[r2SCAN with HSE06 band edges] Na1 O8 Pr1 Se2 [P-1], oxygen vacancy, site 2i at 0.44 0.41 0.18 (remark: further charges may be stable): unpaired electrons (charge +2) = 0.00, unpaired electrons (charge +1) = 1, unpaired electrons (charge 0) = 0.00
[r2SCAN with HSE06 band edges] Al4 Ba3 O9 [P-1], silicon atom occupying an aluminum lattice site, site 2i at 0.26 0.72 0.43 (remark: further charges may be stable): unpaired electrons (charge +1) = 0.00, unpaired electrons (charge 0) = 1
[r2SCAN with HSE06 band edges] HfW2O8 [P213], Nb on W's site, site 4a at 0.85 0.85 0.85 (remark: further charges may be stable): unpaired electrons (charge 0) = 1, unpaired electrons (charge -1) = 0.00
[r2SCAN with HSE06 band edges] monoclinic wolframite ScNbO4, nitrogen atom occupying an oxygen lattice site, site 4g at 0.28 0.39 0.06 (remark: further charges may be stable): unpaired electrons (charge +3) = 0.00, unpaired electrons (charge 0) = 1, unpaired electrons (charge -1) = 0.00
[r2SCAN with HSE06 band edges] Ba1 O6 Ta2 [P-31m], carbon atom occupying an oxygen lattice site (remark: further charges may be stable): unpaired electrons (charge +4) = 0.00, unpaired electrons (charge +2) = 0.00, unpaired electrons (charge +1) = 1, unpaired electrons (charge -1) = 1, unpaired electrons (charge -2) = 0.00
[r2SCAN with HSE06 band edges] 2H-AgCoO2 [P63/mmc], N on O's site: unpaired electrons (charge 0) = 1, unpaired electrons (charge -1) = 0.00
[r2SCAN with HSE06 band edges] 6H-RbMgF3, scandium atom occupying a magnesium lattice site, site 2a at 0 0 0 (remark: further charges may be stable): unpaired electrons (charge +1) = 0.00, unpaired electrons (charge 0) = 1
[r2SCAN with HSE06 band edges] Ca2Ge3O8 [C2/m], Al on Ge's site, site 4h at 0 0.26 0.5 (remark: further charges may be stable): unpaired electrons (charge 0) = 1, unpaired electrons (charge -1) = 0.00